Computed values

* Zn2TeSe (R3m): r2SCAN+rVV10 lattice contribution to the thermal conductivity at 300 K, maximized over direction (Boltzmann equation, r2SCAN functional) 12.32 W/mK
* rhombohedral LaY4Al2 (R-3m): r²SCAN main component Vzz of the EFG tensor at La 6.41 ×10²¹ V/m², ηQ(La) 0.00, magnitude of the La quadrupole coupling constant 31.9 MHz, highest nuclear quadrupole resonance frequency of lanthanum 6.84 MHz, main component Vzz of the EFG tensor at Al -0.07 ×10²¹ V/m², ηQ(Al) 0.00
* tetragonal Mg3Pd12Pt (P4/mmm): r²SCAN unscreened intraband plasma energy 4.50 eV, lowest of the three principal unscreened plasma energies 3.81 eV, Q_LSP (−ε′/ε″) at 633 nm 0.74, absorptance averaged over the solar spectrum in the opaque limit 30 %, visible transmittance T_vis at a film thickness of 10 nm 27 %, hyperbolic bandwidth 0.00 eV
* orthorhombic W3MoAl4B4 (Pmm2), gap: HSE06: r2SCAN, with independent particles thickness giving an optical density (OD) of 3 at a wavelength of 193 nm 37 nm, refractive index n of the film at 193 nm 2.10, film k at 193 nm 2.83
* Mg(HSO4)2 (P21/c): r²SCAN static k value 4.6
* monoclinic VNbGe4 (C2/m): GGA-PBEsol lowest optical phonon frequency at Γ (imaginary shown as negative) 130.7 1/cm
* cubic MgRhIrSi (F-43m): r²SCAN wavelength of the dip in reflectivity 500 nm, reflectance at the dip minimum 45 %
* monoclinic MnGe2Cl6 (C2/m): r2SCAN+U+rVV10 electron band mass 0.67 m0
* triclinic SrAg2GeSeS3 (P1): HSE06 ε∞ 5.91, index of refraction (n) 2.43, double refraction 0.228, sub-bandgap reflectance 0.174, electronic polarisability 27.7 Å³ per formula unit
* monoclinic HoTm2YN4 (P2/m): r²SCAN (remark: 4f levels left out) calculated E_gap 0.50 eV
* orthorhombic LaInS3 (Pnma): r²SCAN specific heat cv at 298 K 0.332 kJ/(kg K)
* trigonal Ba3MgTaNbO9 (P3m1), temperature: 600 K: r²SCAN κL ∥ a (within one 100 nm grain) 2.5 W/mK, lattice thermal conductivity along the b axis within a single 100 nm grain 2.5 W/mK, lattice thermal conductivity along the c axis within a single 100 nm grain 2.1 W/mK